Calculated properties

Calculations on tetragonal BC₂Mg₂ [I4/mmm] with GGA-PBEsol (remark: doubtful: the cell and its end members may not have kept one structure) yield an energy of mixing from Mg2C3 and Mg2B3 in the C2/m structure of -139.4 meV/atom.